{"formula": "double perovskite FeSr2SbO6", "sg": "P21/c, #14", "case": "temperature: 300", "xc": "Boltzmann equation in r²SCAN+U", "remark": "without scattering by spins", "average lattice thermal conductivity at 300 K (r2SCAN+U) [W/mK]": 2.96, "r2SCAN+U BTE phonon thermal conductivity κph in the direction of poorest heat conduction at 300 K [W/mK]": 2.55, "ratio of maximum to minimum directional lattice thermal conductivity at 300 K from the Boltzmann transport equation with r2SCAN+U": 1.32}